Calculated properties

When TiRe₃ (space group P4/mmm) is calculated with DFT-r2SCAN, the unit cell volume is 59.32 Å³ and the number of atoms in the cell is 4.